Task: estimate the PW91 result for B2CNi2Y [I4/mmm].
Answer: cell volume (12 atoms) 130.5 Å³

Task: estimate the DFT-PBEsol result for Lu2S2Te [Immm].
Answer: cell volume (10 atoms) 271.9 Å³

Q: What does DFT-PBEsol give for In2Cd3SnO8 [Cm]?
A: The cell volume (Z = 2) is 399.5 Å³.

Q: What does DFT-PBEsol give for CoSn [Pm-3m]?
A: The cell volume (Z = 1) is 29.90 Å³ and the volume per atom is 14.95 Å³.